{"compound": "SnBe2GeP4", "space_group": "I-4", "method": "HSE12s", "cell volume (16 atoms) [Å³]": 294.6}
{"compound": "potassium chloride (KCl)", "space_group": "Cmcm", "method": "DFT (r2SCAN)", "cell volume (8 atoms) [Å³]": 308.9, "volume per atom [Å³]": 38.61}
{"compound": "Co2NiZnN", "space_group": "P4/mmm", "method": "DFT (r2SCAN)", "cell volume (5 atoms) [Å³]": 52.02, "volume per atom [Å³]": 10.40}
{"compound": "fcc gold", "method": "DFT (r2SCAN)", "cell volume [Å³]": 70.20, "number of atoms in the cell": 4}
{"compound": "AuPd12Mn3", "space_group": "P4/mmm", "method": "DFT (r2SCAN)", "cell volume [Å³]": 240.5, "number of formula units Z": 1}
{"compound": "scandium vanadate (ScVO4)", "space_group": "Cmcm", "method": "hybrid DFT (HSE06)", "cell volume (24 atoms) [Å³]": 313.5}
{"compound": "vacancy-ordered double perovskite cesium hafnium chloride", "method": "DFT (PBEsol)", "cell volume (Z = 4) [Å³]": 1110, "volume per atom [Å³]": 30.83}
{"compound": "SnCu16Sr7O24", "space_group": "Pmm2", "method": "r2SCANh", "cell volume (48 atoms) [Å³]": 637.0}
{"compound": "ScGaSi2", "space_group": "P-3m1", "method": "hybrid DFT (HSE06)", "cell volume (8 atoms) [Å³]": 142.0}
{"compound": "Ag2Mg2SiO5", "space_group": "Ama2", "method": "DFT (r2SCAN)", "cell volume [Å³]": 2005, "number of atoms in the cell": 160}
{"compound": "scheelite-type potassium periodate", "method": "r2SCAN0", "cell volume (Z = 4) [Å³]": 404.4}
{"compound": "TiHf5C6", "space_group": "C2/m", "method": "DFT (r2SCAN)", "cell volume (24 atoms) [Å³]": 291.1, "volume per atom [Å³]": 12.13}